DFT results

Formula	Space group	Method	Real permittivity ε′ at 633 nm	Im(ε) at 633 nm
SnLaTe	#129	r²SCAN+rVV10	3.7	4.8